Crystal & Space group & System & Method & Result \\
\hline
monoclinic Ni$_{3}$Se$_{4}$ & - & - & r²SCAN & Curie point T$_{c}$ 300 K; MFA critical temperature T$_{c}$ 374 K; energy span of the magnon dispersion 346 meV \\
LuS(100) (Fm$\bar{3}$m)/TiW(110) (Fd$\bar{3}$m) [bcc (110)] junction & - & - & r2SCAN+rVV10 & work of separation W$_{sep}$ 2.30 J/m²; shortest interatomic distance across the interface 2.51 angstrom; contact potential -2.12 eV \\
ScZr$_{2}$Sb & Cmcm, No. 63 & - & r²SCAN & rigidity modulus 42.1 GPa; Young's modulus of elasticity 109 GPa; ν 0.29; density 6.17 g/cm³; inverse volume compressibility 85.2 GPa; universal anisotropy index (5G_V/G$_{R}$ + K$_{V}$/K$_{R}$ − 6) 0.82 \\
Mo2GaC MAX phase & P63/mmc & Mn substituting for Mo, 1 in 16 & GGA-PBEsol & electronic density of states near the Fermi level (within about 0.4 eV) 0.578 states/eV per atom; degree of spin polarisation around E$_{F}$ -0.74 %; net μ$_{spin}$ per cell 2.331 Bohr magnetons; largest local magnetic moment (spin contribution) 2.099 Bohr magnetons \\